MACE-MPA-0 (machine-learned potential) run on FeCo3N in R-3m finished: unit-cell volume (hexagonal axes, Z = 3) = 154.4 Å³